- trigonal O6 Ru2 Sr1 [P-31m, no. 162], (11-20) biaxial strain, ε = -0.75%: PET-OMAD-S+D3(BJ) (machine-learned potential) mean atomic volume 13.0 Å^3/atom
- monoclinic Ca1 Cl4 K2 [C2/m, no. 12]: MACE-MPA-0 (machine-learned potential) shear modulus (VRH average) 6.22 GPa, modulus of elasticity (Hill average) 16.59 GPa, Poisson's ratio from the Hill-averaged bulk and shear moduli 0.335, longitudinal wave velocity of the polycrystalline aggregate 3.481 km s⁻¹, polycrystalline transverse sound velocity 1.735 km s⁻¹, elastic-constant Debye temperature TD 186.8 K
- hexagonal Ba1 S1 Se1 Sn1 [P6_3mc, no. 186]: r2SCAN+rVV10 selenium electric field gradient (Vzz) -20.7 ×10²¹ V/m², Se quadrupolar asymmetry parameter ηQ 0.00, sulfur electric field gradient (Vzz) 8.68 ×10²¹ V/m², S quadrupolar asymmetry parameter ηQ 0.00, S NQCC (absolute value) 14.6 MHz, highest NQR transition frequency for S 7.28 MHz
- monoclinic Cd1 Cu2 S2 Si1 Te2 [C2, no. 5]: PET-OMat-S (machine-learned potential) shear modulus (VRH average) 24.21 GPa, modulus of elasticity (Hill average) 63.81 GPa, Poisson's ratio from the Hill-averaged bulk and shear moduli 0.318, longitudinal wave velocity of the polycrystalline aggregate 4.200 km s⁻¹, polycrystalline transverse sound velocity 2.170 km s⁻¹, elastic-constant Debye temperature TD 251.8 K